r²SCAN shifted to the HSE06 gap with spin–orbit coupling gives Rb$_2$PbP$_2$S$_6$ [R-3m] a calculated onset–gap separation (E$_{onset}$ − E$_{gap}$) of 0.11 eV, a direct absorption onset at α = 10 μm⁻¹ of 2.12 eV, a direct absorption coefficient at 589 nm of 9.4 per μm and a η$_{max}$ of an ideal 0.5 μm thick solar cell (direct transitions only) of 25.9 %. DFT-LDA gives a neutral tin vacancy defect (site 3 of 3) in Sn$_4$S$_3$SeTe$_4$ [Cm] (pure-element reservoirs, 48-atom supercell) (remark: doubtful: it includes the strain energy of another functional's geometry) an E$_{form}$ of 0.9 eV. DFT-LDA gives CdZn$_4$Se$_4$Te [R3m] (under an applied pressure of 1.5 GPa) a mean atomic volume of 23 A^3/atom. r²SCAN gives CaNi$_2$Sn [R-3m] an interband part of Im ε(ω) at a photon energy of 3 eV of 6.9 and an interband part of Im ε(ω) at a photon energy of 5 eV of 4.9. GGA-PBEsol predicts that ordered Cd$_{0.2}$Zn$_{0.8}$O [R3m] ((0001)-plane biaxial strain: +1%) (remark: without LO-TO splitting) has an ω$_{max}$(Γ) of 558 cm-1. r²SCAN predicts that AuCuNiSn [Ama2] has a unit cell dimension a of 4.435 Å, a unit cell dimension b of 9.343 Å, a c lattice constant of 5.813 Å, a calculated density of 12.07 g/cm³ and a mean NN distance of 2.641 Å. r²SCAN gives Y4ScIn5 [P4/mmm] a number of electrons in occupied 4d states per Y atom of 2.1, a centroid of the occupied Y 4d PDOS (E$_F$ = 0) of -2.02 eV, a number of electrons in occupied 3d states per Sc atom of 1.9, a centroid of the occupied Sc 3d PDOS (E$_F$ = 0) of -1.74 eV, a number of electrons in occupied 5s states per In atom of 1.2 and a centroid of the occupied In 5s PDOS (E$_F$ = 0) of -5.99 eV. r²SCAN gives the TiNi$_2$Ga/Si (001) interface an interface energy of 0.35 J m⁻². HSE gives WAlO$_4$ [Cmmm] ((010) plane strained biaxially by +3.6%, remaining dimensions unchanged) (remark: doubtful) a lowest Γ-point phonon frequency excluding acoustic modes (imaginary reported as negative) of -39.59 cm-1. r²SCAN gives the Pt$_2$RhSb(0 0 1) surface [P4/mmm] (top layer RhSb, then 2 Pt and, on the other side, top layer 2 Pt, then RhSb) an average surface energy of 1.42 J m⁻² and an azimuthally averaged mean surface stress (tensile > 0) of 2.7 N/m. r²SCAN with HSE06's shift predicts that amorphous Hf64Al25Y11 oxide (remark: a learned potential made the glass) has a calculated Tauc gap of 5.586 eV and an index of refraction at 633 nm of 1.995. r²SCAN+rVV10 gives the potassium barium gold sulfide KBaAuS₂ [P2/c] a calculated band gap E$_g$ of 2.5 eV. r²SCAN+rVV10 predicts that bismuth oxyfluoride [Pnma] has an RMS atomic displacement (F, a axis, 298 K) of 0.128 Å, an rms displacement u$_{rms}$ of F along [010] at T = 298 K of 0.134 Å and a u$_{rms}$ of F along c at 298 K of 0.128 Å. r²SCAN shifted to the HSE06 gap gives UNa₂Te₂O₁₀ [C2/m] a direct absorption onset at α = 1 μm⁻¹ of 4.07 eV, a calculated onset–gap separation (E$_{onset}$ − E$_{gap}$) of 0.13 eV, a direct absorption onset at α = 10 μm⁻¹ of 4.83 eV, a direct absorption coefficient at 589 nm of 0.00 per μm and a η$_{max}$ of an ideal 0.5 μm thick solar cell (direct transitions only) of 0.0 %. MACE-MPA-0 (machine-learned potential) gives a neutral Ge vacancy (site 9 of 9) in Sn6Ge9Si [Cm] (32-atom cell, from the pure elements) (remark: doubtful: a label or description may not fit the structure that was computed) an E$_{form}$ of 1.3 eV. r²SCAN+U predicts that Ba$_2$Cu(BO$_3$)$_2$ [C2/m] has a B–O nearest-neighbor distance of 1.36 Å, a Cu–O nearest-neighbor distance of 1.95 Å and a Ba–O nearest-neighbor distance of 2.67 Å. r²SCAN predicts that CaScF$_5$ [Immm] has a main component V$_{zz}$ of the EFG tensor at Ca of 5.45 ×10²¹ V/m², an EFG asymmetry (Ca) of 0.79, an absolute value of eQV_zz/h at the calcium nucleus of 5.37 MHz, a highest Ca NQR frequency of 1.08 MHz, a main component V$_{zz}$ of the EFG tensor at Sc of -2.08 ×10²¹ V/m² and an EFG asymmetry (Sc) of 0.28. r²SCAN+U gives MnNpBr$_6$ [R-3] a formation energy from the elements of -1.5 eV atom⁻¹. r²SCAN gives RhAu5 [Amm2] a density of electronic states at ε$_F$ of 0.46 per eV per atom. r²SCAN gives Ca$_2$GeS$_4$ [Ama2] a m*$_{DOS}$ (electrons) of 0.60 mₑ, a 300 K effective density of conduction-band states N$_C$ of 1.2e+19 per cm³, an energy separation between the two lowest conduction bands of 0.53 eV, a m$_h$* of 1.4 mₑ, a hole density-of-states effective mass of 1.8 mₑ and a VB effective density of states at 300 K of 5.9e+19 per cm³. r²SCAN gives Ce(SH)$_2$Br [P2$_1$/m] a mean atomic volume of 20 A^3/atom. r²SCAN with spin–orbit coupling gives PtSnS [Pca2$_1$] (remark: The undoped crystal's own electrons and holes change the coefficient by 10 μV/K or more up to 10¹⁹ per cm³ at 900 K, and the second set's often at heavier doping and lower temperature too. Those values hang on the gap, and on giving electrons and holes the same relaxation time. r2SCAN usually makes a gap too narrow. HSE06 gives these bands a gap of 1.03 eV) an undoped electrical conductivity over relaxation time along the a axis at 600 K of 0.0053 ×10¹⁸ per Ω m s, an undoped electrical conductivity over relaxation time along the a axis at 900 K of 0.12 ×10¹⁸ per Ω m s, an intrinsic electrical conductivity in the b direction divided by the relaxation time at 600 K of 0.0068 ×10¹⁸ per Ω m s, an intrinsic electrical conductivity in the b direction divided by the relaxation time at 900 K of 0.16 ×10¹⁸ per Ω m s, an intrinsic σ/τ along c at 600 K of 0.0067 ×10¹⁸ per Ω m s and an intrinsic σ/τ along c at 900 K of 0.15 ×10¹⁸ per Ω m s. r²SCAN+rVV10 predicts that Zr10Sn5Bi3 [P-62m] has an average vacancy-set energy of 1.21 eV. r²SCAN+rVV10 predicts that amorphous AlBSiBaO$_x$ (Al:B:Si:Ba = 45:27:23:5) (remark: a learned potential made the glass; the cells have voids) has a harmonic vibrational heat capacity per unit mass at 500 K of 0.941 J/(g K) and a harmonic vibrational heat capacity per unit mass at 600 K of 1.00 J/(g K). r²SCAN+rVV10 shifted to the HSE06 gap gives RbLiHfSe$_3$ [P2$_1$/m] a real part of the refractive index at 589 nm with the electric field 19° off the a axis of 2.44, a 589 nm refractive index for polarization 40° off the c-axis of 2.68 and a refractive index n along [010] at λ = 589 nm of 3.06. r²SCAN+U+rVV10 gives Fe$_2$SBr$_2$ [Cmcm] a mean atomic volume of 26 A^3/atom. r²SCAN predicts that Ti2Os3Si [Immm] (temperature: 1200, phases: crystal) has an AIMD crystal volume at 1200 K of 14.27 A^3/atom. r²SCAN predicts that ordered Ga$_{0.75}$Al$_{0.25}$N [Pm] has an average longitudinal optical (LO) phonon energy of 95 meV. r²SCAN with HSE06 band edges gives a titanium vacancy defect in Rb$_2$Cu$_2$TiS$_4$ [P4$_2$/mcm] (growth conditions most conducive to defect formation) an E$_{form}$ at the VBM (q = -2) of 4.94 eV and an E$_{form}$ at the VBM (q = -3) of 7.48 eV. r²SCAN predicts that CuSc5S8 [F-43m] has a maximum thickness-shear electromechanical coupling coefficient k² of 0.1 %, a maximum e$_{31}$,f of a clamped film of 0.08 C/m² and a largest energy harvesting figure of merit e$_{31}$,f²/ε of 0.05 GPa. r²SCAN+rVV10 predicts that Sb-121 Moessbauer spectrometry of Sr$_5$SiSb$_2$ [Pnma] has a Sb Mössbauer isomer shift with respect to InSb of 1.40 mm/s, an e²qQ for Sb of -2.08 mm/s, a main component V$_{zz}$ of the EFG tensor at Sb of 4.74 ×10²¹ V/m² and an EFG asymmetry (Sb) of 0.92. r²SCAN+U gives ScCrO$_4$ [C222$_1$] a mean atomic volume of 13 A^3/atom.